| compound | symmetry | theory | result |
|---|---|---|---|
| TlAgSe | P-6m2 | r²SCAN+rVV10 | cell volume (3 atoms) 77.31 Å³; volume per atom 25.77 Å³ |
| SrScCuTe3 | P21/m | PET-OMat-S (machine-learned potential) | cell volume (12 atoms) 351.3 Å³; volume per atom 29.28 Å³ |
| SiSe2 (silicon diselenide) | I-42d | r²SCAN | cell volume 317.5 Å³; number of atoms in the cell 12 |
| ordered PbS0.5Se0.5 | P4/nmm | GGA-PBEsol | cell volume (8 atoms) 216.8 Å³; volume per atom 27.10 Å³ |
| V12S7 | P-6 | GGA-PBE | cell volume 237.9 Å³; number of formula units Z 1; volume per atom 12.52 Å³ |
| NaH (sodium hydride) | P63/mmc | r²SCAN | cell volume 65.36 Å³; number of atoms in the cell 4 |
| RbNa4Hf3Ti4Te14 | P-3m1 | r²SCAN | cell volume (Z = 1) 761.0 Å³; volume per atom 29.27 Å³ |
| Li2EuPb | Fm-3m | r²SCAN | cell volume (16 atoms) 360.8 Å³ |
| LiBiF6 (lithium hexafluorobismuthate) | R-3 | PET-MAD-S 1.6 (machine-learned potential) | cell volume (hexagonal axes, 24 atoms) 316.1 Å³; volume per atom 13.17 Å³ |
| MgAu6In | Amm2 | r²SCAN | cell volume (16 atoms) 285.4 Å³ |
| 8H-silicon carbide | - | GFN1-xTB (tight binding) | cell volume (16 atoms) 180.5 Å³ |
| KNa(N3)2 | C2/m | r²SCAN+rVV10 | cell volume 254.6 Å³; number of formula units Z 2; volume per atom 15.91 Å³ |
| ZrNbW | Imma | r²SCAN | cell volume 231.4 Å³; number of formula units Z 4; volume per atom 19.28 Å³ |
| BeRuS2 | P3m1 | r²SCANh | cell volume 58.92 Å³; number of atoms in the cell 4 |
| SrPdAg4 | P-6m2 | vdW-DF-cx | cell volume (6 atoms) 123.1 Å³ |
| LiTl4F5 | I4/m | SevenNet-0+D3(BJ) (machine-learned potential) | cell volume (Z = 2) 363.1 Å³; volume per atom 18.15 Å³ |